Computed values

rhombohedral Fe7O9F3 (R3, rhombohedral) was studied in r2SCAN+U, where its conventional cell volume (hexagonal axes, 57 atoms) equals 603.1 Å³.
cubic LaBr (Pm-3m, cubic) was studied in PBE, where its conventional cell volume equals 54.52 Å³, its number of formula units Z equals 1 and its volume per atom equals 27.26 Å³.
orthorhombic Zr2ScRh3 (Immm, orthorhombic) was studied in MACE-MPA-0 (machine-learned potential), where its conventional cell volume (Z = 2) equals 215.5 Å³ and its volume per atom equals 17.96 Å³.
β-quartz GeO2 was studied in SevenNet-0 (machine-learned potential), where its unit cell volume equals 150.9 Å³ and its number of formula units Z equals 3.